First-principles data

hexagonal HfFeGe (P6̄2m)
functional: DFT (r2SCAN)
crystallographic density Dx: 10.91 g/cm^3
ΔE vs. competing phases: 21 meV per atom
E_coh per atom: 5.51 eV/atom

triclinic Ba₂B₁₀O₁₇ (P1̄)
functional: HSE06+D3
E_form: -2.73 eV/atom

Ba3Al(BO3)3 (R-3), Si on Al's site, site 3b at 0 0 0.5, in the growth that favours it most
functional: r2SCAN with HSE06 band edges
formation energy (charge +1, Fermi level at VBM): -2.15 eV
formation energy (charge -1, Fermi level at VBM): 8.92 eV

a-Te₀.₇₁Ge₀.₁₉As₀.₁
functional: r2SCAN with HSE06's shift
remark: a learned potential made the glass
refractive index (1550 nm): 4.342